formula & space group & case & theory & remark & magnetic moment [Bohr magnetons per atom] \\
\hline
OsRbTeO6 & P312, trigonal & - & DFT (r2SCAN) & - & 0.00 \\
Co3Ca2O8 & P-1, triclinic & - & r2SCAN+U & the magnetic order is undecided & 0.08 \\
PbGaPuO5 & C2/c & - & r2SCAN+U & - & 0.38 \\
Zn2AsN3 & Cmc21 & - & DFT (r2SCAN) & - & 0.00 \\
Al2CuPN4 & Pmn2_1, orthorhombic & - & r2SCAN+rVV10 & - & 0.00 \\
BeLi18Cl20 & P-42m, tetragonal & - & DFT (r2SCAN) & - & 0.00 \\
AuPdIr2RhZr & C2/m, monoclinic & - & DFT (r2SCAN) & - & 0.00 \\
FeK2GeTe4 & I-42m, tetragonal & ε_[001] = +1%, uniaxial & DFT (r2SCAN) & - & 0.50 \\
CrMoY2C3 & Cm, monoclinic & - & DFT (r2SCAN) & - & 0.13 \\
NiPt5Cu4 & P4/mmm & - & DFT (PBEsol) & - & 0.15 \\
Pt6RhMg & P4/mmm, tetragonal & - & DFT (r2SCAN) & - & 0.29 \\
AuAg2Mg4Ba & R-3m, rhombohedral & - & DFT (r2SCAN) & - & 0.05 \\
Be2CaAs2 & I4/mmm, tetragonal & - & r2SCAN+rVV10 & - & 0.00 \\
CuS2O7 & P-1 & on the lattice of CdS2O7 & hybrid DFT (HSE06) & - & 0.10 \\
PtAc3O6 & P2/m, monoclinic & - & DFT (r2SCAN) & - & 0.00 \\
Y2Co4Si3P & P4mm & - & DFT (r2SCAN) & - & 0.14 \\
Ni2CrB4 & Immm, orthorhombic & - & DFT (r2SCAN) & - & 0.00 \\
Ti5Fe4Cu & P4/mmm & - & DFT (r2SCAN) & - & 0.04 \\
SrPdTeO6 & P-31c & - & r2SCAN+rVV10 & - & 0.00 \\
MoVSr2O6 & Pmmm, orthorhombic & - & r2SCAN+U & - & 0.00 \\
InFe2Hf2 & Cmmm, orthorhombic & - & DFT (r2SCAN) & - & 0.66 \\
TeSO4 & Cc, monoclinic & - & r2SCAN+rVV10 & - & 0.00 \\
Ta4AuCo2Se12 & C2/m, monoclinic & - & r2SCAN+rVV10 & - & 0.00 \\
Ti2CaTe5 & P2/c, monoclinic & - & DFT (r2SCAN) & - & 0.00 \\
Ba6IrIn2 & P21/c & - & DFT (r2SCAN) & - & 0.33 \\
PbEuZr2O6 & Imm2 & - & DFT (r2SCAN) & - & 0.70 \\
Ti3CrLi4S8 & Cm, monoclinic & - & DFT (r2SCAN) & - & 0.00 \\
WRu2Co & R-3m & on the lattice of WMo2Co & DFT (PBEsol) & - & 0.52 \\
Pt2Fe4NbTa & P4/mmm, tetragonal & superlattice period 1 + 1 & r2SCAN+SOC & - & 0.73 \\
YAP (yttrium orthoaluminate) & - & - & DFT (r2SCAN) & - & 0.00 \\
Pd2Fe5Mn & Pmmm, orthorhombic & +2% (001) biaxial strain & r2SCAN-L & - & 2.31 \\
LiAgAl2Se4 & I-4 & - & DFT (r2SCAN) & - & 0.00 \\